Ag2ZnGa (Pmm2) by DFT (r2SCAN) -> conventional cell volume (Z = 1) 65.48 Å³
LiAuS (Fddd) by MACE-MPA-0 (machine-learned potential) -> conventional cell volume 943.4 Å³, number of atoms in the cell 48
Sr₂HfPbO₆ (P4/mmm) by SevenNet-0 (machine-learned potential) -> conventional cell volume 149.4 Å³, number of atoms in the cell 10
Ta₂Nb₂Si₃Ge (Pm) by DFT (PBEsol) -> conventional cell volume 127.0 Å³, number of formula units Z 1
Mg₃ZnGe₈O₂₀ (Pm) by DFT (r2SCAN) -> conventional cell volume 322.8 Å³, number of atoms in the cell 32
CaEuAs2 (P63/mmc) by DFT (r2SCAN) -> conventional cell volume 218.6 Å³, number of formula units Z 2
Hg₅SeTe₄ (I4̄) by DFT (r2SCAN) -> conventional cell volume 686.3 Å³, number of formula units Z 2
CsCl-type LuIr by DFT (r2SCAN) -> conventional cell volume (2 atoms) 37.10 Å³, volume per atom 18.55 Å³
KCNSe (P2₁/c) by r²SCAN+D3(BJ)-ATM -> conventional cell volume (16 atoms) 384.5 Å³
ZrV5Ga2N2 (Amm2) by r²SCAN+SOC -> conventional cell volume 251.4 Å³, number of formula units Z 2
Ag₂WO₄ (P1) by hybrid DFT (HSE06) -> conventional cell volume (14 atoms) 226.7 Å³
LaVS₄ (I4₁/a) by DFT (r2SCAN) -> conventional cell volume 570.6 Å³, number of formula units Z 4
Pd₅Ge (C2/m) by PET-MAD-S 1.6 (machine-learned potential) -> conventional cell volume (Z = 4) 358.4 Å³, volume per atom 14.93 Å³
Ca₃NiN₂O (P4/mmm) by SOGGA (remark: not the ground state) -> conventional cell volume 101.1 Å³, number of formula units Z 1
Cd₃HgZn₂Te₆ (P3m1) by DFT (LDA) -> conventional cell volume (12 atoms) 367.7 Å³, volume per atom 30.64 Å³
Al2PAs (Pmn21) by GFN1-xTB (tight binding) -> conventional cell volume 171.5 Å³, number of formula units Z 2, volume per atom 21.43 Å³
CaAu₄ZnIn (I4̄m2) by HISS -> conventional cell volume 273.2 Å³, number of formula units Z 2, volume per atom 19.52 Å³
hexagonal Be₃N₂ by PET-OMAD-S (machine-learned potential) -> conventional cell volume (Z = 2) 67.81 Å³
CaMgAu₄ (P6/mmm) by DFT (r2SCAN) -> conventional cell volume 124.5 Å³, number of atoms in the cell 6
sylvanite (AgAuTe₄) by PBE+D3 -> conventional cell volume (Z = 2) 323.8 Å³, volume per atom 26.98 Å³
YCrMoO₆ (P1) by DFT (r2SCAN) -> conventional cell volume 114.8 Å³, number of formula units Z 1
MoPtSe₄ (P6̄m2) by rVV10 -> conventional cell volume 132.4 Å³, number of formula units Z 1
GaAl₄As₃Sb₂ (R3m) by PET-OMat-S (machine-learned potential) -> conventional cell volume (hexagonal axes) 786.8 Å³, number of atoms in the cell 30
AlRhNiZn (Imm2) by DFT (PBEsol) -> conventional cell volume (8 atoms) 99.46 Å³